Simulation summary

DFT-r2SCAN gives C8H5ClN2O6 in P-1 a r²SCAN energy gap without spin-orbit interaction of 2.90 eV.
DFT-r2SCAN predicts that Zr6Al2P in P-62m has a Zr 4d projected DOS at the Fermi level (states/eV per Zr atom) of 0.96, an Al 3p projected DOS at the Fermi level (states/eV per Al atom) of 0.29 and a P 3p projected DOS at the Fermi level (states/eV per P atom) of 0.055.
DFT-PBEsol predicts that HfTiV2N4 in Pmm2 (+1.6% uniaxial strain along [001], other dimensions held) has a calculated VBM–CBM gap of 0.00 eV.
r2SCAN+rVV10 gives Cs4Ta2S11 in Pca21 a shear modulus of 9 GPa and a Young's modulus E of 23 GPa.
DFT-r2SCAN gives La4Zr3O12 in P-1 (at 300 K) a lattice thermal conductivity along the a axis within a single 100 nm grain of 3.0 W/m-K, a lattice contribution to the thermal conductivity along b within one grain of size 100 nm of 3.3 W/m-K and a κL ∥ c (within one 100 nm grain) of 2.8 W/m-K.
PET-OMat-S (machine-learned potential) predicts that WO3 in Pbcm (+1.5% uniaxial strain along [100]) (remark: doubtful) has a ΔE vs. the undeformed cell of 2.303 meV per atom and a tension-positive uniaxial stress of 2.976 GPa.
DFT-r2SCAN predicts that Na3CdIn2O6 in C2/m has a magnetisation μ0M of 0.078 T and a spin polarization at EF of -100 %.
DFT-r2SCAN predicts that Np2Ir3Zn in R-3m has a mean Bader atomic volume of neptunium of 18.8 Å³, a mean Bader atomic volume of iridium of 19.4 Å³ and a mean Bader atomic volume of zinc of 11.5 Å³.
r2SCAN+U predicts that Cu3Ga2RhO6 in P63/mcm has an average volume per atom of 11.2 Å³ per atom.
GAM predicts that the (010) face of Mg6SSe5 in C2/m (17.2 Å film) has a surface ionization potential (IP) of 4.97 eV.
r2SCAN+D3(BJ)-ATM predicts that MgCd2S3 in P3m1 (-2% biaxial strain in the (0001) plane) has a relative permittivity εr (electronic contribution, averaged over directions) of 4.812 and a long-wavelength refractive index n∞ averaged over polarisation directions of 2.194.
HSE06 with spin–orbit coupling predicts that electrons in AgInTe2 in Pna21 has an absolute Seebeck coefficient S(T = 600 K) at doping level N = 1e+18 cm⁻³ of -280 uV/K and an absolute Seebeck coefficient S(T = 600 K) at doping level N = 1e+19 cm⁻³ of -117 uV/K.
r2SCAN+rVV10 predicts that a film of B1 MgO(100) on scheelite ZrGeO4(001) has a work of separation (WoS) of 0.981 J m⁻², a minimum atom–atom distance between film and substrate of 1.91 angstrom and an interfacial dipole shift of -1.59 eV.
DFT-r2SCAN predicts that Cu8As2P in Immm has a reflectance trough wavelength of 430 nm and a R at the reflectance dip of 41 %.
DFT-r2SCAN gives ordered Sn0.25Si0.375Ge0.375 in Pm a theoretical density of 4.585 g/cm³, an average distance from each atom to its closest neighbor of 2.448 angstrom, a unit-cell edge length a of 6.766 angstrom, a length of lattice vector b of 4.076 angstrom, a c of 7.085 angstrom and a lattice angle β of the conventional cell of 90.00 °.
DFT-r2SCAN predicts that K2Zn3O4 in C2/c (remark: without LO-TO splitting) has a highest optical phonon frequency at Γ of 640 cm-1.
DFT-r2SCAN predicts that Ba2Zn4GaSn3 in P-4m2 has a shortest Zn–Sn bond length of 2.72 angstrom, a shortest Zn–Ga bond length of 2.75 angstrom and a shortest Ba–Sn bond length of 3.55 angstrom.
DFT-r2SCAN predicts that Mn2Fe in I4/mmm has a Vzz(Mn) of -1.33 ×10²¹ V/m², a ηQ(Mn) of 0.00, an absolute value of the nuclear quadrupole coupling constant of manganese of 10.6 MHz, a frequency of the uppermost Mn NQR line of 3.19 MHz, a Vzz(Fe) of -2.23 ×10²¹ V/m² and a ηQ(Fe) of 0.00.
r2SCAN+rVV10 with HSE06 band edges predicts that interstitial Cd in HgCd3Te4 in P-4m2 (in the growth that favours it most) has a defect formation energy E^f for a mid-gap Fermi level of 1.24 eV.
r2SCAN+U predicts that Cu2NiO2 in C2/c (at 300 K) has an ω at 50% κph accumulation (100 nm grains) of 69 cm-1 and an ω at 90% κph accumulation (100 nm grains) of 227 cm-1.
EV93 predicts that Na2MgC2O6 in R-3m has an average electron effective mass of 0.92 m0.
DFT-r2SCAN predicts that Ag2Sc2GeO6 in C2/m has a number of 4p electrons per germanium atom in filled states of 0.9, a Ge 4p-band center vs. VBM (occupied states) of -5.41 eV, a number of 2p electrons per oxygen atom in filled states of 5.0 and an O 2p-band center vs. VBM (occupied states) of -3.39 eV.
DFT-r2SCAN gives HfZrMo in I4mm an optical absorption per unit volume of a small spherical particle in water between 400 and 700 nm of 11 μm²/μm³ and an optical absorption per unit volume of a small spherical particle in water between 700 and 1350 nm of 5.6 μm²/μm³.
DFT-r2SCAN gives Y3GeO2 in Immm a theoretical density of 5.81 g/cm³.
r2SCAN+rVV10 predicts that Sc(OH)2Cl in P21/m has an effective electron mass in the b direction of 2.0 m0, an electron effective mass me* at 2° from the (001) normal of 2.6 m0 and a me* (2° from [100]) of 5.4 m0.
DFT-r2SCAN gives okayamalite (Ca2SiB2O7) (at 300 K) a lattice thermal conductivity along the a axis within a single 100 nm grain of 7.0 W/m-K, a lattice contribution to the thermal conductivity along b within one grain of size 100 nm of 7.0 W/m-K and a κL ∥ c (within one 100 nm grain) of 5.4 W/m-K.
DFT-r2SCAN predicts that Sr2PtSi2 in C2/m has a calculated band gap with SOC of 0.00 eV.
DFT-r2SCAN gives the (001) face of YbRh2Si2 in I4/mmm (top layer Yb, then Si and, on the other side, top layer Si, then 2 Rh) an averaged surface energy E_surf of 1.56 J m⁻² and an isotropic part of the mean tensile surface stress of 0.1 N/m.
r2SCAN+U predicts that the (010) surface of Fe(TeO3)F in P21/c (ending in F (out of O2F) over half a plane of Fe, Te, O, O2F, 2 O (out of O2F) and O) has a surface formation energy of 0.72 J m⁻².
r2SCAN+SOC predicts that a W-on-Sc substitution in ScZrTe in P4/nmm (1 in 8) has a density of states within about 0.4 eV of the Fermi energy of 0.681 states/eV per atom.
DFT-r2SCAN gives Y2Rh2In3 in C2/m an enthalpy of formation of -0.75 eV/atom.
r2SCAN with spin–orbit coupling gives Zr2CrIn in P4/mmm an E_MAE of 0.099 meV per magnetic atom and a spin part of the magnetisation of 0.10 T.